Q: What does PBEsol give for zinc-blende CdS [F-43m]?
A: The unit-cell volume is 197.5 Å³ and the number of atoms in the cell is 8.

Q: What does r2SCAN give for platinum difluoride [P42/mnm] (remark: doubtful: a missing or small moment may come from starting with too little spin, or none)?
A: The unit cell volume is 83.73 Å³ and the number of formula units Z is 2.